1. K3NdSm2O6 in C2/m, #12: r²SCAN shifted to the HSE06 gap (remark: 4f levels left out) direct absorption edge (α = 1 μm⁻¹) 5.34 eV, calculated blueshift of the absorption onset from the bandgap 0.11 eV, direct absorption edge (α = 10 μm⁻¹) 5.55 eV, absorption coefficient at 589 nm from direct transitions 0.00 per μm, η_max of an ideal 0.5 μm thick solar cell (direct transitions only) 0.0 %
2. Sr2YPtO6 in P21/c: DFT (r2SCAN) Pugh's ratio B/G 2.44, longitudinal wave velocity 5.87 km s⁻¹, transverse acoustic velocity 3.02 km s⁻¹, mean sound velocity v_m 3.38 km s⁻¹, Debye characteristic temperature 420 K, κ_L,min 1.2 W/(m·K)
3. Ga2AsP(100) (P-4m2) [zincblende (110)]/K2PtCl6(110) (Fm-3m) heterojunction: r²SCAN+rVV10 with HSE06 band edges valence band offset E_v(Ga2AsP) − E_v(K2PtCl6) 1.78 eV, conduction band offset E_c(Ga2AsP) − E_c(K2PtCl6) 0.616 eV
4. Ca2IrPdAl4 in Amm2: DFT (r2SCAN) volume-normalised absorption cross-section of a small spherical particle in water over 400–700 nm 25 μm²/μm³, volume-normalised absorption cross-section of a small spherical particle in water over 700–1350 nm 5.7 μm²/μm³
5. Ca2Ir2InSn3 in Cm: DFT (r2SCAN) L* value 73, CIE a* -1, yellowness (b*) 2, C* (CIELAB color) 2
6. K2Te3(110) in Cmc21, #36: r²SCAN+rVV10 surface ionization potential 4.56 eV
7. LaY3Sc4O12 in Pm, #6: DFT (r2SCAN) (remark: signs depend on the cell's orientation) ionic part of the EO coefficient r42 -0.49 pm/V, ionic part of the EO coefficient r23 0.48 pm/V, ionic part of the EO coefficient r62 0.35 pm/V, ionic part of the EO coefficient r21 -0.42 pm/V, ionic part of the EO coefficient r33 -0.29 pm/V, ionic part of the EO coefficient r13 0.22 pm/V
8. Mn5Co6As in Immm, #71: DFT (r2SCAN) elastic constant C11 372 GPa, elastic constant C12 151 GPa, elastic constant C13 92.1 GPa, elastic constant C22 315 GPa, elastic constant C23 148 GPa, elastic constant C33 372 GPa
9. C2Br4S2 in P21/c, #14: PET-MAD-S 1.6+D3(BJ) (machine-learned potential) (remark: doubtful: it relaxed to a cell whose proportions differ from the given one's by over 8%) atomic volume 25.2 Å^3/atom
10. Lu(0001) (P63/mmc) with a ScAl3(100) (Pm-3m) overlayer, lattice match 3: r²SCAN+rVV10 interface separation energy 3.00 J/m², minimum atom–atom distance between film and substrate 2.85 Å, contact potential difference (CPD) 0.765 eV
11. Rb4AcNp3O12 in Im-3m: DFT (r2SCAN) average electron effective mass 6.40 m_e
12. Cr(O2)F4 in P-1, #2: r²SCAN+rVV10 occupation n_3d per Cr atom 3.7, centre of gravity of the occupied Cr 3d states with respect to the top of the valence band -3.90 eV, occupation n_2p per O atom 3.7, centre of gravity of the occupied O 2p states with respect to the top of the valence band -4.85 eV, occupation n_2p per F atom 5.5, centre of gravity of the occupied F 2p states with respect to the top of the valence band -4.32 eV
13. Y3P2Se in P-3m1, #164: DFT (r2SCAN) Y 4d partial density of states at the Fermi level per eV per Y atom 0.35, P 3p partial density of states at the Fermi level per eV per P atom 0.047, Se 4p partial density of states at the Fermi level per eV per Se atom 0.046
14. SrAg8Zn4 in I4/mmm, #139: DFT (r2SCAN) plasma frequency ω_p 6.13 eV, RMS Fermi velocity 8.77 ×10⁵ m/s, resistivity–mean free path product (ρλ) 12.2 ×10⁻¹⁶ Ω m², minimum plasma frequency 6.09 eV, ω_p,max 6.20 eV, ρλ product along the best axis 11.3 ×10⁻¹⁶ Ω m²
15. CaPt3Ga2 in P6/mmm, #191: DFT (r2SCAN) formation energy per atom -0.94 eV/atom
16. RbTe2O6 in R-3m, #166: r²SCAN, of the electrons alone, at long wavelengths birefringence magnitude 0.371, index of refraction 2.340